Computed values

CaScCu2Pb2 (space group P-3m1), +1.5% biaxial strain in the (0001) plane by r²SCAN => unit cell dimension a 4.571 Å, length of lattice vector c 7.393 Å, ρ 7.778 g/cm3, mean nearest-neighbour distance 2.825 Å, shortest bond length from Ca to its first coordination sphere 3.306 Å, maximum first-shell Ca–neighbour separation r$_{max}$ 3.696 Å
LaNiSiN (space group P4/nmm) by r²SCAN => unit cell dimension a 3.827 Å, length of lattice vector c 8.327 Å, ρ 6.527 g/cm3, mean nearest-neighbour distance 2.079 Å